Simulation summary

| Formula | Space group | Functional | Volume of the unit cell [Å³] | Number of atoms in the cell |
|---|---|---|---|---|
| NaBiS2 | C2/c | r²SCAN | 386.7 | 16 |